With PBEsol, we obtain for Pd₃Se₂ (Cmcm) a lowest optical phonon at the zone centre (negative if imaginary) of 44.02 cm⁻¹.
With PET-MAD-S 1.6 (machine-learned potential), we obtain for NiAs-type scandium monotelluride a lowest optical phonon at the zone centre (negative if imaginary) of 119.4 cm⁻¹.
Calculations on delafossite PdCoO2 (R-3m) (-1.2% biaxial strain in the (0001) plane) with HSE06 yield a lowest optical phonon at the zone centre (negative if imaginary) of 172.2 cm⁻¹.
With PBEsol, we obtain for Ge₅La (Immm) (+2.25% biaxial strain in the (100) plane) a lowest optical phonon at the zone centre (negative if imaginary) of 75.67 cm⁻¹.